DFT results

- CoPtBr6 (C2/m, No. 12), spins ferromagnetic: HSE net spin moment 0.38 μ_B/atom
- Zr3Ir2PtAl3 (P-62m, No. 189): r²SCAN Drude plasma energy ħΩ_p 3.83 eV, root-mean-square Fermi velocity 4.86 ×10⁵ m/s, ρλ 17.7 ×10⁻¹⁶ Ω m², lowest Drude plasma frequency 2.06 eV, maximum plasma frequency 5.96 eV, ρ × λ (best axis) 7.75 ×10⁻¹⁶ Ω m²
- Hf3Fe2Ni (P4/mmm, No. 123): r²SCAN (remark: metallic, and in good metals electrons carry most of the heat) B/G 2.28, longitudinal wave speed cL 4.43 km/s, transverse sound velocity 2.33 km/s, Debye-averaged speed of sound 2.60 km/s, T_Debye 309 K, minimum lattice thermal conductivity κ_min 0.81 W m-1 K-1
- ZrNiAl2 (R-3m, No. 166): r²SCAN net spin moment 0.11 μ_B/atom
- HfZrTiS6 (P3m1, No. 156), P substituting for S (site 1 of 6), 1 in 24: HSE06+D3(BJ) (remark: doubtful) computed largest Eg near the Fermi energy 0.829 eV, net spin magnetization integrated over the cell 0.000 μ_B, largest atomic spin magnetic moment 0.000 μ_B
- UOs3B2 (P6/mmm, No. 191): r²SCAN CIE L* 78, colour parameter a* -1, CIE b* 4, chroma (C*ab) 4
- Th2AlH4 (I4/mcm, No. 140): HSE06 + SOC 300 K thermoelectric power (TEP) without doping 4 μV K⁻¹, 600 K thermoelectric power (TEP) without doping 7 μV K⁻¹, 900 K thermoelectric power (TEP) without doping 7 μV K⁻¹
- ScTaO4 (scandium tantalate) (Pnc2, No. 30), Zr substituting for Sc: r²SCAN with HSE06 band edges (remark: further charges may be stable) (0/+1) defect level above the top of the valence band 4.72 eV, (0/+1) defect level below the bottom of the conduction band 0.52 eV
- PaSc3Tc3 (R3m, No. 160): r²SCAN N(EF) with SOC 0.86 per eV per atom
- Ge2Te3 (R-3m): r²SCAN+rVV10 imaginary part of the dielectric constant due to interband transitions at 3 eV 27, imaginary part of the dielectric constant due to interband transitions at 5 eV 4.7
- BaDy2PdO5 (P4/mbm, No. 127), Pd on the Ba site: r²SCAN with HSE06 band edges number of unpaired electrons per defect of charge +1 1, number of unpaired electrons per defect of charge -1 1, number of unpaired electrons per defect of charge -2 0.00
- La6ZnGe (I4/mmm): r²SCAN ΔHf -0.29 eV/atom